With DFT-r2SCAN, we obtain for 3C-barium ruthenate a magnetic moment per formula unit of 2.19 μB. Calculations on InSn2Te [P-3m1] with DFT-r2SCAN yield a magnetic moment per formula unit of 0.00 μB. With r²SCAN+rVV10, we obtain for AgCdAlTe₃ [Cc, #9] a magnetic moment per formula unit of 0.00 μB. Calculations on Na₂Tl₄SCl₄ [P4/mnc, #128] with r²SCAN+rVV10 yield a magnetic moment per formula unit of 0.00 μB. Calculations on La4Ti2MgZnN2 [I4/mmm] with DFT-r2SCAN (remark: another spin order may be lower) yield a magnetic moment per formula unit of 3.17 μB. With HSEsol, we obtain for Cu₂SnGeO₆ [Pmm2, #25] (remark: not the ground state) a magnetic moment per formula unit of 2.0 μB. With WC, we obtain for Ni₂CuAg₅Al₂ [Pm, #6] (remark: another spin order may be lower) a magnetic moment per formula unit of 0.67 μB. Calculations on HfNiSi [Pnma, #62] with DFT-r2SCAN yield a magnetic moment per formula unit of 0.00 μB. Calculations on ScCoNiSn [F-43m, #216] with DFT-r2SCAN yield a magnetic moment per formula unit of 1.97 μB. With DFT-r2SCAN, we obtain for BaVN₂ [Cmce, #64] a magnetic moment per formula unit of 0.00 μB. Calculations on Co₅Cu₄ [I4/mmm, #139] with DFT-PBEsol (remark: another spin order may be lower) yield a magnetic moment per formula unit of 8.12 μB. Calculations on TiBH [R-3m, #166] with DFT-r2SCAN yield a magnetic moment per formula unit of 0.00 μB. Calculations on CaCoSi [P4/nmm, #129] with DFT-r2SCAN yield a magnetic moment per formula unit of 0.00 μB. With AM05, we obtain for Co₆In₂CN [Fm-3m, #225] (remark: another spin order may be lower) a magnetic moment per formula unit of 4.08 μB. With DFT-r2SCAN, we obtain for SmMnGe [P4/nmm, #129] (remark: another spin order may be lower) a magnetic moment per formula unit of 9.54 μB. With PBE+U, we obtain for FeNbBr6 [P-31m] (remark: the magnetic order is undecided) a magnetic moment per formula unit of 3.00 μB.